First-principles data

Within Boltzmann equation in the hybrid HSE06, with Mg's mass set to 58.7, MgNi4O8 (space group R-3m, #166) (temperature: 300, mass of: Mg, mass: 58.7) (remark: without scattering by spins, k-mesh untested) is found to have a mean lattice thermal conductivity at 300 K by the Boltzmann equation in HSE06, with one element's mass changed of 23.05 W/(m K), a lattice thermal conductivity in its best direction at 300 K by the Boltzmann equation in HSE06, with one element's mass changed of 30.55 W/(m K), a lattice thermal conductivity in its worst direction at 300 K by the Boltzmann equation in HSE06, with one element's mass changed of 8.04 W/(m K), a ratio of the best direction's lattice thermal conductivity to the worst's at 300 K by the Boltzmann equation in HSE06, with one element's mass changed of 3.80, a mean lattice thermal conductivity with one isotope of each element at 300 K by the Boltzmann equation in HSE06, with one element's mass changed of 24.04 W/(m K) and a lattice thermal conductivity along a at 300 K by the Boltzmann equation in HSE06, with one element's mass changed of 30.55 W/(m K).